At the r²SCAN level, Zn2Ga2O5 in Cm shows a unit cell volume (Z = 2) of 238.7 Å³.
At the r²SCAN level, Si7Ge2Sn5 in R3m shows a volume of the conventional unit cell (hexagonal axes, 42 atoms) of 1069 Å³ and a volume per atom of 25.46 Å³.
At the HSE level, K4LiCuAsSb in Cm shows a unit cell volume (Z = 2) of 508.5 Å³.
At the GGA-PBE level, Mn2Nb4Si5 in Ibam shows a unit cell volume of 638.9 Å³ and a number of atoms in the cell of 44.
According to r²SCAN, LaOSe in I4/mmm has a unit cell volume of 268.3 Å³ and a number of formula units Z of 4.
According to GGA-PBEsol, In3Ga2AlAs6 in P3m1 has a unit-cell volume (Z = 1) of 305.9 Å³ and a volume per atom of 25.49 Å³.
According to r²SCAN+SOC, ScZr2N3 in P-3m1 has a cell volume of 70.96 Å³, a number of formula units Z of 1 and a volume per atom of 11.83 Å³.
At the PBE+D3(BJ) level, SbVSe2Te2 in P2/m shows a unit-cell volume (6 atoms) of 152.4 Å³.
According to r²SCAN, TiIrZnAl in F-43m has a volume of the unit cell of 229.0 Å³ and a number of formula units Z of 4.
According to r²SCAN, Zr2TiCu in P4/mmm has a cell volume of 74.90 Å³ and a number of atoms in the cell of 4.
According to r²SCAN, ordered Al0.75Ga0.25N in I-42m has a unit-cell volume (16 atoms) of 170.5 Å³.
At the HSEsol level, Ba24AuIn15P32 in P1 shows a volume of the unit cell (72 atoms) of 2102 Å³ and a volume per atom of 29.19 Å³.
At the r²SCAN level, NdPd2Pt in P4/mmm shows a unit cell volume of 72.48 Å³ and a number of atoms in the cell of 4.
At the r²SCAN level, ZrMoNi2Ge4 in P4mm shows a unit-cell volume (8 atoms) of 120.9 Å³.
At the Stillinger-Weber (force field) level, Cd3SeTe2 in P3m1 shows a unit cell volume (6 atoms) of 190.7 Å³.
At the rigid-ion Morse (force field) level, beta-tridymite SiO2 in P63/mmc shows a unit cell volume of 204.1 Å³ and a number of formula units Z of 4.
At the PET-OMat-S (machine-learned potential) level, ErPdAs2 in P4/nmm (remark: not the ground state) shows a conventional cell volume of 155.2 Å³ and a number of formula units Z of 2.
At the PBE+D3(BJ) level, Cu2WS4 in P-42m shows a volume of the conventional unit cell (7 atoms) of 146.6 Å³.
According to GGA-PBEsol, Cd3Mg2Se3TeS in Cm has a cell volume V of 554.2 Å³, a number of formula units Z of 2 and a volume per atom of 27.71 Å³.
At the r²SCAN level, CoAlSi in F-43m shows a volume of the conventional unit cell of 162.2 Å³ and a number of atoms in the cell of 12.
According to r²SCAN+rVV10, ScO(OH) in Cmc21 has a cell volume V of 167.4 Å³ and a number of formula units Z of 4.
At the GGA-PBEsol level, beta-CsCrCl3 (remark: not the ground state) shows a conventional cell volume of 540.4 Å³ and a number of atoms in the cell of 20.
According to vdW-DF3-opt2, SnGeS3 in P21/c has a unit cell volume (Z = 4) of 483.0 Å³.
At the r²SCAN+U level, Co8GaO4(PO4)3F4 in P1 shows a cell volume of 358.7 Å³, a number of formula units Z of 1 and a volume per atom of 11.21 Å³.
At the GGA-PBEsol level, MgCd3Se4 in P-43m shows a unit cell volume of 221.9 Å³ and a number of formula units Z of 1.
According to r²SCAN, YAlB in Cmcm has a volume of the unit cell (12 atoms) of 212.3 Å³ and a volume per atom of 17.69 Å³.
According to r²SCAN, Rh5Be4Ge in Cmmm has a unit cell volume (Z = 2) of 225.4 Å³.
At the GGA-PBEsol level, PbTiN2 in R-3m shows a unit cell volume (hexagonal axes) of 153.2 Å³ and a number of atoms in the cell of 12.
At the r²SCAN+rVV10 level, SrB2O3(OH)2 in P31m shows a cell volume V of 80.80 Å³ and a number of formula units Z of 1.
At the MS1 level, MoAl in Cmmm shows a unit cell volume (4 atoms) of 60.59 Å³.
According to r²SCAN, Ba2Mg3GeSb2 in P63/mmc has a cell volume (16 atoms) of 511.2 Å³.
According to GGA-PBEsol, ordered Cd0.4Hg0.6Te in Imm2 has a unit cell volume (20 atoms) of 687.5 Å³.